{"compound": "AlZnPdIr", "space_group": "P4mm", "method": "DFT-r2SCAN", "size of the Zn NMR quadrupolar coupling C_Q [MHz]": 1.60, "highest ν_NQR(Zn) [MHz]": 0.481, "Al-site V_zz [×10²¹ V/m²]": 0.31, "η_Q(Al)": 0.00, "size of the Al NMR quadrupolar coupling C_Q [MHz]": 1.09, "highest ν_NQR(Al) [MHz]": 0.327}
{"compound": "AgHg2InS4", "space_group": "Cm", "method": "HSE06 + SOC", "Seebeck coefficient along the most conductive principal axis at 600 K without doping [uV/K]": -231, "Seebeck coefficient along the most conductive principal axis at 900 K without doping [uV/K]": -155, "thermoelectric power of the undoped crystal along its second-best conducting axis at 600 K [uV/K]": -578, "thermoelectric power of the undoped crystal along its second-best conducting axis at 900 K [uV/K]": -398, "intrinsic thermopower along the third most conductive direction at 600 K [uV/K]": -548, "intrinsic thermopower along the third most conductive direction at 900 K [uV/K]": -380}
{"compound": "amorphous Si78P22 oxide", "method": "r2SCAN+rVV10", "remark": "a learned potential made the glass", "density d [g/cc]": 2.33}
{"compound": "BiInSc4N2", "space_group": "P-6m2", "system": "neutral vacant indium site (Vac(In)), supercell of 32 atoms", "method": "DFT-r2SCAN", "DOS within ~0.4 eV of E_F [states/eV per atom]": 0.507}
{"compound": "MgRh2Ir", "space_group": "Cmmm", "method": "DFT-r2SCAN", "rigidity modulus [GPa]": 113, "Young's modulus (Y) [GPa]": 292, "Poisson's ratio ν": 0.29, "ρ_calc [g/cc]": 12.3, "inverse volume compressibility [GPa]": 227, "universal anisotropy factor A_U": 0.93}
{"compound": "Cs6I3Cl2F", "space_group": "C2/m", "method": "r2SCAN+rVV10", "E above hull [meV atom⁻¹]": 71, "cohesive energy of the solid [eV atom⁻¹]": 3.14, "ρ_calc [g/cc]": 3.94, "formation energy E_f calculated with spin–orbit coupling (SOC) [eV atom⁻¹]": -2.091}
{"compound": "PtCo", "space_group": "Pmma", "method": "DFT-r2SCAN", "ρ_calc [g/cc]": 15.8, "experimental value": "PtCo (P4/mmm): density = 15.5 g/cm³ (permanent magnet grade)"}
{"compound": "wurtzite AlN", "space_group": "P6_3mc", "system": "substitutional titanium impurity at the aluminum site paired with a substitutional zirconium impurity at the aluminum site (Ti(Al)–Zr(Al))", "method": "DFT-HSE06", "pair binding energy (Fermi energy at the valence band edge, energy cost of separating the pair) [eV]": -0.51, "pair binding energy (Fermi energy at mid-gap, energy cost of separating the pair) [eV]": -0.51, "pair binding energy (Fermi energy at the conduction band edge, energy cost of separating the pair) [eV]": 0.71, "pair binding energy (neutral pair from neutral constituents, energy cost of separating the pair) [eV]": 0.75}
{"compound": "Sn4Ga4In3", "space_group": "Amm2", "method": "DFT-r2SCAN", "number of electrons in occupied 5s states per In atom": 1.3, "centre of gravity of the occupied In 5s states with respect to the Fermi energy [eV]": -4.59, "number of electrons in occupied 5p states per In atom": 1.7, "centre of gravity of the occupied In 5p states with respect to the Fermi energy [eV]": -4.07, "number of electrons in occupied 4s states per Ga atom": 1.3, "centre of gravity of the occupied Ga 4s states with respect to the Fermi energy [eV]": -5.46}
{"compound": "AlGaIn2As4", "space_group": "I-4", "method": "DFT (LDA)", "remark": "doubtful: it includes the strain energy of another functional's geometry", "E_f [eV atom⁻¹]": -0.29}
{"compound": "CdIn2GeAs4", "space_group": "I-42m", "system": "(100) surface, 6.0 Å film", "method": "DFT-HSE06", "computed electronic band gap [eV]": 0.97}
{"compound": "TiP2O6F2", "space_group": "P-3", "method": "CAM-B3LYP", "computed direct gap E_g,dir [eV]": 7.913}
{"compound": "Al4SiO8", "space_group": "C2/m", "system": "interstitial Si", "method": "r2SCAN with HSE06 band edges", "E_ZPL (hole capture, initial charge -1) [eV]": 5.85, "lattice reorganization energy λ (h⁺ capture, initial q = -1) [eV]": 1.49, "mean phonon energy E_ph for capture of a hole by the -1 charge state [meV]": 74, "lower limit on the Huang–Rhys factor for hole capture by a center of charge -1": 20.2, "classical barrier height E_b for nonradiative h⁺ capture at q = -1 [eV]": 3.18, "vertical emission energy for radiative hole capture by the -1 state [eV]": 4.36}
{"compound": "Hf2LiN3", "space_group": "P-3m1", "method": "DFT (LDA)", "m_h* (harmonic average over directions) [m0]": 0.726}
{"compound": "ZrAsO4F", "space_group": "C2/m", "method": "DFT-r2SCAN", "B_0 [GPa]": 122}
{"compound": "monazite-type PuPO4", "method": "r2SCAN+U", "E above hull [meV atom⁻¹]": 0.0, "ρ_calc [g/cc]": 7.59, "experimental value": "density = 7.55 g/cm³ (monoclinic)"}
{"compound": "Ga3InPd", "space_group": "P2_1/m", "method": "DFT-r2SCAN", "spectral width of the hyperbolic regime [eV]": 0.00, "mean imaginary dielectric constant ε₂ due to interband transitions at wavelengths of 800 to 2500 nm": 69}
{"compound": "ordered Bi2Te1.5Se1.5", "space_group": "Cm", "system": "at 300 kelvin", "method": "r2SCAN+rVV10", "median MFP of heat-carrying phonons [nm]": 46, "median group velocity of heat-carrying phonons [km/s]": 1.4, "κ-weighted median phonon relaxation time [ps]": 30}
{"compound": "Ba2Si3O8", "space_group": "P2_1/c", "system": "substitutional nitrogen impurity at the oxygen site (N(O)), Wyckoff 4e, x = 0.5, y = 0.65, z = 0.71", "method": "r2SCAN with HSE06 band edges", "(+1/0) defect level below the bottom of the conduction band [eV]": 6.25, "(0/-1) defect level above the top of the valence band [eV]": 2.21, "(0/-1) defect level below the bottom of the conduction band [eV]": 4.09}
{"compound": "La4Sr3O9", "space_group": "R3", "method": "DFT-HSE06", "computed electronic band gap [eV]": 4.59}
{"compound": "hexagonal La2O3", "space_group": "P-3m1", "system": "substitutional hafnium impurity at the lanthanum site paired with a substitutional hafnium impurity at the lanthanum site (Hf(La)–Hf(La))", "method": "DFT-HSE06", "pair binding energy (Fermi energy at mid-gap, energy cost of separating the pair) [eV]": 0.19}
{"compound": "C8H12CuN4O6V2", "space_group": "P2_1/c", "method": "r2SCAN+rVV10", "number of electrons in occupied 3d states per Cu atom": 9.2, "mean energy of the filled copper 3d states measured from the valence band edge [eV]": -2.26, "number of electrons in occupied 3d states per V atom": 3.0, "mean energy of the filled vanadium 3d states measured from the valence band edge [eV]": -4.00, "number of electrons in occupied 2p states per C atom": 2.8, "mean energy of the filled carbon 2p states measured from the valence band edge [eV]": -5.25}
{"compound": "Zr5YO12", "space_group": "P1", "method": "DFT-r2SCAN", "P_s [μC/cm2]": 115, "upper-bound estimate of the polarization reversal barrier E_b [meV atom⁻¹]": 246, "upper bound on the ideal switching field [MV/cm]": 110, "energy of the nonpolar reference structure relative to the polar phase [meV atom⁻¹]": 137}
{"compound": "PdAg2Zn4", "space_group": "P2/m", "method": "DFT-r2SCAN", "remark": "metallic, and in good metals electrons carry most of the heat", "bulk-to-shear modulus ratio": 4.31, "speed of longitudinal sound waves [km/s]": 3.88, "shear wave velocity [km/s]": 1.63, "mean acoustic wave velocity [km/s]": 1.85, "Debye temperature (Θ_D) [K]": 221, "κ_L,min [W/(m K)]": 0.64}
{"compound": "Heusler Pd2TiSn", "space_group": "Fm-3m", "system": "double counting: fixed, kelvin: 600", "method": "PBEsol+DMFT at 600 K with a fixed double counting", "magnetic-ion contribution to the states at the poorer edge of the DMFT gap (0 if there is no gap or a wide band sets it) [%]": 0.00}
{"compound": "AlInMgY", "space_group": "Pmmm", "method": "DFT-r2SCAN", "real permittivity ε′ at 633 nm": 0.00, "imaginary relative permittivity (2nk) at 633 nm": 31}
{"compound": "Ba4Sb2O", "space_group": "I4mm", "method": "r2SCAN and r2SCAN+rVV10", "highest linear electro-optical (Pockels) coefficient [pm/V]": 5.36, "maximum electro-optic figure of merit n³r [pm/V]": 113, "largest n³r divided by the dielectric constant along the field [pm/V]": 6.21}
{"compound": "Rb3ScNp2Te6", "space_group": "C2/m", "method": "r2SCAN+rVV10", "electron band mass [m0]": 0.56}
{"compound": "NpSr2Tl3S6", "space_group": "C2/m", "method": "r2SCAN+rVV10", "magnitude of the Np spin magnetic moment with spin-orbit coupling [μ_B]": 2.20}
{"compound": "C13H21BrMgO", "space_group": "P-1", "method": "DFT-HSE06", "computed electronic band gap [eV]": 5.10}
{"compound": "Cd5Ru6P", "space_group": "Immm", "method": "PET-OMat-S (machine-learned potential)", "remark": "without LO-TO splitting", "highest phonon wavenumber at q = 0 (without LO–TO splitting) [cm⁻¹]": 407}
{"compound": "Ru2CoV", "space_group": "P4/mmm", "method": "DFT-r2SCAN", "size of the Co NMR quadrupolar coupling C_Q [MHz]": 28.8, "highest ν_NQR(Co) [MHz]": 6.16, "Ru-site V_zz [×10²¹ V/m²]": 2.23, "η_Q(Ru)": 0.36, "size of the Ru NMR quadrupolar coupling C_Q [MHz]": 24.8, "highest ν_NQR(Ru) [MHz]": 7.26}